First-principles data

1. 1:2 ordered perovskite Ba3MgNb2O9, neutral magnesium vacancy, Mg-rich: r2SCAN defect formation energy 9.40 eV
2. glassy Ge40Sb29Se31 (at.%): r²SCAN+rVV10 (remark: a learned potential made the glass; this method failed its lab check; its conductivities tend to be low) thermal conductivity at 600 K from Allen-Feldman theory 0.186 W m⁻¹ K⁻¹
3. Mg4Ir2GeSi (P-6m2): PBEsol + spin-orbit coupling a-axis plasma energy 5.8 eV, plasma frequency ωp along c 1.2 eV
4. AgCuAsO4 (I-4), +3% shear strain between [100] and [001]: HSE06 maximum site-projected spin moment 0.788 Bohr magnetons, energy relative to the unstrained structure 0.787 meV atom⁻¹, σ_shear 0.581 GPa
5. Na2Zn(SO4)2·4H2O (P21/c): r²SCAN shifted to the HSE06 gap n at 589 nm along the indicatrix axis 37° from the crystallographic c axis 1.53, index of refraction at 46° to the a-axis for a wavelength of 589 nm 1.54, index of refraction for b-polarized light (589 nm) 1.55; vs observed: refractive index 1.508 (at 589 nm, least principal value)
6. Nd3BiO4Cl4 (Pmm2): HSE06 (remark: 4f levels left out) computed direct band gap 5.06 eV
7. C2H6S2 (P21/c): r²SCAN+D4 magnetic moment per atom 0.00 Bohr magnetons per atom
8. Nb6VZn (I4/mmm): SG4 computed energy gap 0.00 eV
9. Ti3Ni2Al (Pmc21): r2SCAN Ti 3d PDOS per atom integrated over occupied states 3.0, occupied Ti 3d band centre relative to EF -1.89 eV, Ni 3d PDOS per atom integrated over occupied states 8.8, occupied Ni 3d band centre relative to EF -2.65 eV, Al 3p PDOS per atom integrated over occupied states 2.6, occupied Al 3p band centre relative to EF -3.35 eV
10. Sc4SiS3 (I4/mmm), selenium substituting for sulfur (site 1 of 2), 1 in 12: r2SCAN N(E) within ~0.4 eV of EF 0.367 states/eV per atom
11. HgWO4 (P2/c): r2SCAN largest eigenvalue of κ_lat (r2SCAN, phonon BTE, T = 300 K) 3.97 W m⁻¹ K⁻¹
12. W7MoSe16 (P-6m2), electrons: HSE06 + spin-orbit coupling Seebeck coefficient (1e+18 cm⁻³ doping, 300 K) -565 μV K⁻¹, Seebeck coefficient (1e+19 cm⁻³ doping, 300 K) -368 μV K⁻¹, Seebeck coefficient (1e+20 cm⁻³ doping, 300 K) -183 μV K⁻¹, Seebeck coefficient (1e+21 cm⁻³ doping, 300 K) -58 μV K⁻¹
13. MgCd3S4 (P-43m): HSE06 V/N 24.8 A^3/atom
14. LiBaAs (P-6m2): r2SCAN magnetic moment per atom 0.00 Bohr magnetons per atom
15. Be2Si2PSb3 (C2): PBEsol heat of formation 0.00 eV atom⁻¹
16. Mg2Si2P3As (C2): PBEsol+D3(BJ) computed largest energy gap near the Fermi level 1.172 eV, computed gap between the highest occupied and lowest unoccupied levels 1.172 eV